First-principles data

With r2SCAN+rVV10, we obtain for V2CS2 [R-3m] an interband ε2 (0.5 eV) of 13, an interband ε2 (0.75 eV) of 23, an interband ε2 (1 eV) of 14, an interband ε2 (1.25 eV) of 6.8, an interband ε2 (1.5 eV) of 12 and an interband ε2 (2 eV) of 18.
Calculations on Zr2La [Cmcm] with DFT-r2SCAN yield an interband ε2 (0.5 eV) of 117, an interband ε2 (0.75 eV) of 78, an interband ε2 (1 eV) of 56, an interband ε2 (1.25 eV) of 47, an interband ε2 (1.5 eV) of 38 and an interband ε2 (2 eV) of 26.
With DFT-r2SCAN, we obtain for Rh9RuTi2 [P4/mmm] an interband ε2 (3 eV) of 27 and an interband ε2 (5 eV) of 5.9.
Calculations on Al2Ga2Mg [C2/c] with DFT-r2SCAN yield an interband ε2 (0.5 eV) of 221, an interband ε2 (0.75 eV) of 139, an interband ε2 (1 eV) of 105, an interband ε2 (1.25 eV) of 69, an interband ε2 (1.5 eV) of 49 and an interband ε2 (2 eV) of 24.
Calculations on RhPd3Sn2 [Pmc21] with DFT-r2SCAN yield an interband ε2 (3 eV) of 11 and an interband ε2 (5 eV) of 7.2.
With DFT-r2SCAN, we obtain for Zr3ScP4 [P2/c] an interband ε2 (3 eV) of 11 and an interband ε2 (5 eV) of 9.7.
With DFT-r2SCAN, we obtain for BaPd3Al5 [Cmcm] an interband ε2 (0.5 eV) of 79, an interband ε2 (0.75 eV) of 55, an interband ε2 (1 eV) of 34, an interband ε2 (1.25 eV) of 26, an interband ε2 (1.5 eV) of 20 and an interband ε2 (2 eV) of 9.7.
Calculations on Ga3Pt2MgCa2 [Cm] with DFT-r2SCAN yield an interband ε2 (3 eV) of 11 and an interband ε2 (5 eV) of 4.4.
Calculations on In3Pd2RuMg3 [P-62m] with DFT-r2SCAN yield an interband ε2 (0.5 eV) of 128, an interband ε2 (0.75 eV) of 68, an interband ε2 (1 eV) of 39, an interband ε2 (1.25 eV) of 24, an interband ε2 (1.5 eV) of 21 and an interband ε2 (2 eV) of 15.
Calculations on PtSrP2 [Cmcm] with DFT-r2SCAN yield an interband ε2 (3 eV) of 10 and an interband ε2 (5 eV) of 7.8.
With DFT-r2SCAN, we obtain for Zn2Ir3Y [P6/mmm] an interband ε2 (3 eV) of 9.7 and an interband ε2 (5 eV) of 6.1.
With DFT-r2SCAN, we obtain for Ni2La5Ge5 [C2/m] an interband ε2 (3 eV) of 13 and an interband ε2 (5 eV) of 8.3.
Calculations on Cr2VC [Cmcm] with DFT-r2SCAN yield an interband ε2 (0.5 eV) of 117, an interband ε2 (0.75 eV) of 65, an interband ε2 (1 eV) of 46, an interband ε2 (1.25 eV) of 40, an interband ε2 (1.5 eV) of 39 and an interband ε2 (2 eV) of 30.
Calculations on YNi2Al5 [I4/mmm] with DFT-r2SCAN yield an interband ε2 (3 eV) of 18 and an interband ε2 (5 eV) of 9.0.
With DFT-r2SCAN, we obtain for NiScBC [P4/nmm] an interband ε2 (0.5 eV) of 23, an interband ε2 (0.75 eV) of 34, an interband ε2 (1 eV) of 27, an interband ε2 (1.25 eV) of 27, an interband ε2 (1.5 eV) of 23 and an interband ε2 (2 eV) of 19.
Calculations on In4AsSe3 [I4/mmm] with r2SCAN+rVV10 yield an interband ε2 (0.5 eV) of 14, an interband ε2 (0.75 eV) of 4.5, an interband ε2 (1 eV) of 3.3, an interband ε2 (1.25 eV) of 3.3, an interband ε2 (1.5 eV) of 2.9 and an interband ε2 (2 eV) of 3.0.
With DFT-r2SCAN, we obtain for Pd7ZnAs2 [I4/mmm] an interband ε2 (3 eV) of 12 and an interband ε2 (5 eV) of 5.3.
Calculations on Y3Ca2Se6 [C2/m] with r2SCAN+rVV10 yield an interband ε2 (3 eV) of 0.44 and an interband ε2 (5 eV) of 5.7.
Calculations on Ba2AgZn2 [C2/m] with DFT-r2SCAN yield an interband ε2 (0.5 eV) of 79, an interband ε2 (0.75 eV) of 52, an interband ε2 (1 eV) of 35, an interband ε2 (1.25 eV) of 25, an interband ε2 (1.5 eV) of 18 and an interband ε2 (2 eV) of 8.7.
With DFT-r2SCAN, we obtain for Ga2PtIrSr [P4/nmm] an interband ε2 (3 eV) of 8.2 and an interband ε2 (5 eV) of 4.7.
With DFT-r2SCAN, we obtain for AlInZn2La4 [R-3m] an interband ε2 (3 eV) of 9.7 and an interband ε2 (5 eV) of 5.7.
With DFT-r2SCAN, we obtain for ErNiGa4 [Cmcm] an interband ε2 (3 eV) of 19 and an interband ε2 (5 eV) of 7.9.
With DFT-r2SCAN, we obtain for CaGeP [P4/nmm] an interband ε2 (0.5 eV) of 0.91, an interband ε2 (0.75 eV) of 1.1, an interband ε2 (1 eV) of 1.9, an interband ε2 (1.25 eV) of 1.9, an interband ε2 (1.5 eV) of 3.6 and an interband ε2 (2 eV) of 8.5.
With DFT-r2SCAN, we obtain for Ga2Rh3Mg [P-3m1] an interband ε2 (3 eV) of 12 and an interband ε2 (5 eV) of 5.5.
With r2SCAN+U, we obtain for MoMn2Sr3O9 [P-3m1] an interband ε2 (0.5 eV) of 17, an interband ε2 (0.75 eV) of 7.6, an interband ε2 (1 eV) of 3.7, an interband ε2 (1.25 eV) of 4.5, an interband ε2 (1.5 eV) of 3.7 and an interband ε2 (2 eV) of 4.2.
With DFT-r2SCAN, we obtain for NiWSrP2 [I-4m2] an interband ε2 (3 eV) of 9.3 and an interband ε2 (5 eV) of 7.0.
With DFT-r2SCAN, we obtain for AlGa2Cu [P2_1/m] an interband ε2 (3 eV) of 16 and an interband ε2 (5 eV) of 4.6.
With DFT-r2SCAN, we obtain for YNiPdSn [F-43m] an interband ε2 (0.5 eV) of 52, an interband ε2 (0.75 eV) of 36, an interband ε2 (1 eV) of 28, an interband ε2 (1.25 eV) of 25, an interband ε2 (1.5 eV) of 21 and an interband ε2 (2 eV) of 17.
With DFT-r2SCAN, we obtain for Al2Ni2Si [P-3m1] an interband ε2 (0.5 eV) of 11, an interband ε2 (0.75 eV) of 13, an interband ε2 (1 eV) of 13, an interband ε2 (1.25 eV) of 13, an interband ε2 (1.5 eV) of 13 and an interband ε2 (2 eV) of 16.
With DFT-r2SCAN, we obtain for HfWSi [Pnma] an interband ε2 (3 eV) of 15 and an interband ε2 (5 eV) of 11.
With DFT-r2SCAN, we obtain for AuIrCa2N [P4/mmm] an interband ε2 (0.5 eV) of 11, an interband ε2 (0.75 eV) of 5.4, an interband ε2 (1 eV) of 8.2, an interband ε2 (1.25 eV) of 20, an interband ε2 (1.5 eV) of 21 and an interband ε2 (2 eV) of 12.
Calculations on GaZrSc2 [P4/mmm] with DFT-r2SCAN yield an interband ε2 (3 eV) of 15 and an interband ε2 (5 eV) of 7.1.